Calculations on AlZn₂V (space group C2/m) with PET-OMat-S (machine-learned potential) yield a largest normal-mode wavenumber at the simulation cell's Brillouin-zone center of 319.9 cm⁻¹.
With r2SCAN+rVV10, we obtain for PtCo₂ (space group Cmcm) (-1.2% [100] uniaxial strain) an average volume per atom of 12.3 Å³/atom.
With r2SCAN meta-GGA, we obtain for ZrEuS₃ (space group Pnma) a largest magnetic moment from the spin density integrated over an atomic sphere of 6.75 μB and an energy of the lowest competing magnetic order relative to the lowest altermagnetic order of -2.5 meV per magnetic atom.
With DD-r2SCANH, we obtain for a neutral Zn_Cd center (site 1 of 3) in ZnCd₆S₇ (space group I4̄m2) (supercell size: 28 atoms) a calculated largest gap near E_F of 2.707 eV and a calculated energy of the lowest unoccupied state relative to the highest occupied state of 2.707 eV.
With r2SCAN+rVV10 shifted to the HSE06 gap, we obtain for TlCsBr₂ (space group R3̄m) a direct-transition absorption onset at α = 1 × 10⁴ cm⁻¹ of 4.43 eV, a calculated absorption onset energy minus bandgap of 0.39 eV, a direct-transition absorption onset at α = 10 × 10⁴ cm⁻¹ of 4.87 eV, a direct absorption coefficient at 589 nm of 0.00 per μm and a photovoltaic efficiency limit of a 0.5 μm film from direct optical transitions of 0.0 %.
With r2SCAN+rVV10, we obtain for In4Sb3As (space group P-43m) (at 600 K) a third- to second-order force ratio F_3/F_2 in percent at classical thermal displacements of 26, a four-phonon share of heat-carrying phonon scattering in per cent of 33 and a coherence contribution to lattice thermal conductivity in percent of 3.
Calculations on LaMgPdAg (space group R3m) with r2SCAN meta-GGA (remark: metallic, and in good metals electrons carry most of the heat) yield an electronic heat conductivity λ_e at 300 K by the Wiedemann–Franz–Lorenz law of 33 W/m·K, a K/μ of 2.63, a speed of longitudinal sound waves of 3.76 km s⁻¹, a transverse sound velocity of 1.89 km s⁻¹, an average sound velocity of 2.12 km s⁻¹, a Debye temperature θ_D of 222 K and a κ_ph,min of 0.52 W/m·K.
Calculations on FeNd₃O₆ (space group Cmc2₁) with r2SCAN+U yield a Fe–O nearest-neighbor distance of 1.89 angstrom and a Nd–O nearest-neighbor distance of 2.31 angstrom.